We ran r2SCAN-L on Sc3Ir6AlGa20 [C2] and found that its density of states N(E) averaged over approximately E_F ± 0.4 eV is 0.423 states/eV per atom. When substitutional In on the Mg site in half-Heusler MgNiSb [No. 216] (1-in-8 replacement) is calculated with HSEsol, the density of states N(E) averaged over approximately E_F ± 0.4 eV is 0.333 states/eV per atom. When Ba2Hg [I4/mmm] is calculated with HSE06, the density of states N(E) averaged over approximately E_F ± 0.4 eV is 0.817 states/eV per atom. We ran AM05 on Ti2ON [P-62m] (1 + 1 superlattice) and found that its density of states N(E) averaged over approximately E_F ± 0.4 eV is 0.548 states/eV per atom. We ran LDA on a neutral Co interstitial in CoPdO3 [R-3] (40-atom cell) and found that its density of states N(E) averaged over approximately E_F ± 0.4 eV is 0.745 states/eV per atom. When monoclinic TiMo3S6Se2 [No. 6] is calculated with HSE06+D3(BJ), the density of states N(E) averaged over approximately E_F ± 0.4 eV is 0.200 states/eV per atom. We ran PBEsol on trigonal platinum arsenide (PtAs) [No. 164] and found that its density of states N(E) averaged over approximately E_F ± 0.4 eV is 0.395 states/eV per atom. When tetragonal intermetallic Ru3RhSn8 [No. 89] is calculated with r2SCAN, the density of states N(E) averaged over approximately E_F ± 0.4 eV is 0.527 states/eV per atom, the Γ-point frequency of the computational cell's topmost phonon branch is 230.7 cm⁻¹ and the energy of mixing ΔE_mix (reference states: RuSn2 and RhSn2, both in space group I4/mcm) is -3.408 meV per atom. When Ca2Pd6Ge3 [P-62m] is calculated with r2SCAN+SOC, the density of states N(E) averaged over approximately E_F ± 0.4 eV is 0.454 states/eV per atom. When MnNi10 [C2/m] (+1.2% uniaxial strain along [010]) is calculated with PBEsol, the density of states N(E) averaged over approximately E_F ± 0.4 eV is 1.439 states/eV per atom, the spin polarisation of the electronic states near the Fermi level is -39.90 %, the maximum local spin moment is 3.043 μ_B, the strain-induced change in total energy is 0.793 meV per atom and the tension-positive uniaxial stress is 2.115 GPa. We ran LDA on In4Au4BiSb3 [P-43m] (remark: doubtful) and found that its density of states N(E) averaged over approximately E_F ± 0.4 eV is 0.557 states/eV per atom. We ran PBEsol on substitutional Mn on the Cr site in tetragonal chromium(III) nitride [No. 139] (1-in-16 replacement) (remark: doubtful: the moment doesn't fit the electron count, so bands are partly filled on this k-mesh) and found that its density of states N(E) averaged over approximately E_F ± 0.4 eV is 0.469 states/eV per atom, its spin polarisation of the electronic states near the Fermi level is -4.94 %, its net magnetic moment of the simulation cell (spin only) is 0.508 μ_B and its maximum local spin moment is 2.520 μ_B.